Simulation summary

| Compound | System | Functional | Binding energy of one added O atom [eV] | Volume that one added O atom takes up [Å³] | Change of the cell's net moment with one O atom added [μB] |
|---|---|---|---|---|---|
| AlB2-type TiB2 | O in an interstitial position | r2SCAN | -2.26 | 11.2 | 0.00 |